DFT results

MgNi3Si2 in C2/m; r²SCAN; volume of the conventional unit cell (36 atoms): 463.0 Å³
orthorhombic Bi<sub>3</sub>FeO<sub>6</sub> in Cmc2<sub>1</sub>, orthorhombic; r²SCAN; volume of the conventional unit cell (Z = 4): 613.6 Å³
trigonal Hf<sub>2</sub>Sn<sub>3</sub>Se<sub>10</sub> in P-3m1, trigonal; rev-vdW-DF2; volume of the conventional unit cell (Z = 1): 387.5 Å³
alpha-NaAlO<sub>2</sub>; r²SCAN+rVV10; volume of the conventional unit cell (hexagonal axes): 111.8 Å³; number of atoms in the cell: 12
hexagonal Ti<sub>2</sub>Co<sub>2</sub>GeSi in P-6, hexagonal; PET-OMat-S (machine-learned potential); volume of the conventional unit cell (18 atoms): 240.6 Å³; volume per atom: 13.37 Å³
rhombohedral Ba<sub>2</sub>SrLa<sub>4</sub>O<sub>9</sub> in R3, rhombohedral; r²SCAN; volume of the conventional unit cell (hexagonal axes, 48 atoms): 925.1 Å³
cubic NiZnGaAl in F-43m, cubic; r²SCAN; volume of the conventional unit cell: 212.3 Å³; number of atoms in the cell: 16
trigonal GaB<sub>2</sub>NP<sub>2</sub> in P3m1, trigonal; DFT-LDA; volume of the conventional unit cell (6 atoms): 69.42 Å³
Au5Cu4 in I4/mmm; EAM (force field) (remark: doubtful: it relaxed to a cell whose proportions differ from the given one's by over 8%); volume of the conventional unit cell (18 atoms): 266.8 Å³
MoPt2-type WPt<sub>2</sub>; LAK; volume of the conventional unit cell (6 atoms): 93.22 Å³
orthorhombic Nb<sub>3</sub>VSn<sub>2</sub> in Amm2, orthorhombic; GGA-PBEsol; volume of the conventional unit cell: 215.3 Å³; number of formula units Z: 2; volume per atom: 17.94 Å³
tetragonal TiPt<sub>6</sub>Zn in P4/mmm, tetragonal; r²SCAN; volume of the conventional unit cell: 119.0 Å³; number of atoms in the cell: 8; volume per atom: 14.88 Å³
Fe2BP3O12 in P63/m; GGA-PBE; volume of the conventional unit cell (Z = 2): 433.4 Å³; volume per atom: 12.04 Å³
rhombohedral NaHF<sub>2</sub> in R-3m, rhombohedral; r²SCAN+rVV10; volume of the conventional unit cell (hexagonal axes): 136.8 Å³; number of formula units Z: 3
Nb3VSe10 in Pm; BEEF-vdW; volume of the conventional unit cell (14 atoms): 397.0 Å³
tetragonal Al<sub>2</sub>BiAs in I-42d, tetragonal; HSE06+D3; volume of the conventional unit cell (16 atoms): 414.2 Å³
orthorhombic LiBaN<sub>2</sub> in Amm2, orthorhombic; r²SCAN; volume of the conventional unit cell: 128.7 Å³; number of atoms in the cell: 8
Pb2HfTiO6 in P4mm; GGA-PBE; volume of the conventional unit cell: 138.9 Å³; number of atoms in the cell: 10
Mg2Pb3Se5 in I4/mmm; GGA-PBE; volume of the conventional unit cell (Z = 2): 538.1 Å³
cubic Sc<sub>3</sub>AlN<sub>4</sub> in P-43m, cubic; MACE-MPA-0 (machine-learned potential); volume of the conventional unit cell: 109.2 Å³; number of atoms in the cell: 8
cubic Cs<sub>2</sub>SiCl<sub>6</sub> in Fm-3m, cubic; GGA-PBEsol; volume of the conventional unit cell: 1040 Å³; number of formula units Z: 4; volume per atom: 28.88 Å³
monoclinic Sn<sub>6</sub>GeSi<sub>3</sub> in Cm, monoclinic; r²SCAN; volume of the conventional unit cell: 576.6 Å³; number of atoms in the cell: 20
orthorhombic Sn<sub>2</sub>SiGeO<sub>8</sub> in Imm2, orthorhombic; MACE-MPA-0 (machine-learned potential); volume of the conventional unit cell: 257.5 Å³; number of atoms in the cell: 24
rhombohedral Mg<sub>2</sub>TiSiO<sub>6</sub> in R3, rhombohedral; GGA-PBE; volume of the conventional unit cell (hexagonal axes): 292.2 Å³; number of atoms in the cell: 30